SevenNet-0 (machine-learned potential) run on LaCdIn2Al4 [P4/mmm, no. 123] finished: volume of the conventional unit cell = 190.2 Å³, number of atoms in the cell = 8
r2SCAN run on MoTi4N5 [I4/mmm, no. 139] finished: volume of the conventional unit cell = 192.1 Å³, number of atoms in the cell = 20
MACE-MPA-0 (machine-learned potential) run on HfTeH2 [Pmn21] finished: volume of the conventional unit cell = 112.5 Å³, number of formula units Z = 2, volume per atom = 14.06 Å³
HSE06 run on SiGeS4 [I-4] finished: volume of the conventional unit cell = 281.7 Å³, number of atoms in the cell = 12
MACE-MPA-0 (machine-learned potential) run on Rb2AsPS4 [P1] finished: volume of the conventional unit cell = 260.5 Å³, number of formula units Z = 1
EAM (force field) run on Pt [P63/mmc] finished: volume of the conventional unit cell = 60.60 Å³, number of atoms in the cell = 4
SevenNet-l3i5 (machine-learned potential) run on WCo2Si [Fm-3m, no. 225] finished: volume of the conventional unit cell = 195.0 Å³, number of atoms in the cell = 16
r2SCAN run on La6IrTe2 [P-62m, no. 189] finished: volume of the conventional unit cell = 278.0 Å³, number of formula units Z = 1
r2SCAN run on Ti11ReB24 [R-3m, no. 166] finished: volume of the conventional unit cell (hexagonal axes) = 915.8 Å³, number of formula units Z = 3
WC run on ZnPbS2 [R-3m, no. 166] finished: volume of the conventional unit cell (hexagonal axes, 12 atoms) = 246.3 Å³
SCAN run on rock-salt SnTe [Fm-3m, no. 225] finished: volume of the conventional unit cell = 254.0 Å³, number of atoms in the cell = 8
rMS-RPBEl run on Pb3RuFe2O9 [P4/mmm, no. 123] (remark: doubtful: the cells may be in different spin or electronic states, so their differences needn't come from the stated change) finished: volume of the conventional unit cell = 182.5 Å³, number of formula units Z = 1, volume per atom = 12.17 Å³
r²SCAN+U run on Na3VO4 [I-42m, no. 121] finished: volume of the conventional unit cell (16 atoms) = 235.7 Å³, volume per atom = 14.73 Å³
EAM (force field) run on TiMo4 [R-3m, no. 166] finished: volume of the conventional unit cell (hexagonal axes, Z = 3) = 239.7 Å³
PBEsol0 run on KGaH2 [Cmcm, no. 63] finished: volume of the conventional unit cell (Z = 4) = 282.3 Å³
r2SCAN run on W2MoN5 [P31m, no. 157] finished: volume of the conventional unit cell (48 atoms) = 502.6 Å³
r2SCAN run on Sr2NiAu [P6_3/mmc, no. 194] finished: volume of the conventional unit cell = 259.4 Å³, number of formula units Z = 2
PET-OMat-S (machine-learned potential) run on ScNi2Si [P63/mmc] finished: volume of the conventional unit cell = 110.6 Å³, number of atoms in the cell = 8
PBE run on MgB2TiO6 [R-3, no. 148] finished: volume of the conventional unit cell (hexagonal axes, Z = 3) = 281.4 Å³
PBE0 run on K2LiInF6 [R3, no. 146] finished: volume of the conventional unit cell (hexagonal axes) = 488.4 Å³, number of formula units Z = 3
PET-OMat-S (machine-learned potential) run on B2NP [Pmc2_1, no. 26] finished: volume of the conventional unit cell (8 atoms) = 69.55 Å³
PBEsol run on GeSi2 [Imma] finished: volume of the conventional unit cell (12 atoms) = 250.1 Å³, volume per atom = 20.84 Å³
B3LYP run on KAg2SbS3 [P-1] finished: volume of the conventional unit cell (28 atoms) = 773.6 Å³
r²SCAN+D3(BJ) run on CuSe2NbO7 [Cmcm, no. 63] finished: volume of the conventional unit cell (44 atoms) = 578.5 Å³
rigid-ion Morse (force field) run on BaSrZr2O6 [Cmmm, no. 65] finished: volume of the conventional unit cell = 291.4 Å³, number of formula units Z = 2
r²SCAN+rVV10 run on Sr2P2Se6 [P2_1/c, no. 14] finished: volume of the conventional unit cell (Z = 2) = 534.2 Å³
PBEsol run on K2CeF6 [P-62m, no. 189] finished: volume of the conventional unit cell = 135.7 Å³, number of formula units Z = 1
r2SCAN run on Ni2SiAs [P2_1/m, no. 11] finished: volume of the conventional unit cell = 105.1 Å³, number of atoms in the cell = 8
rev-vdW-DF2 run on AgSb2AlTe5 [P3m1, no. 156] finished: volume of the conventional unit cell = 259.3 Å³, number of formula units Z = 1
PBEsol run on Mn2GeMoO7 [Cm, no. 8] finished: volume of the conventional unit cell (22 atoms) = 282.3 Å³
PBEsol run on RuN2 [Pnnm] finished: volume of the conventional unit cell (Z = 2) = 52.73 Å³
PET-OMat-S (machine-learned potential) run on KEuNi2As2 [P-3m1] finished: volume of the conventional unit cell (6 atoms) = 133.5 Å³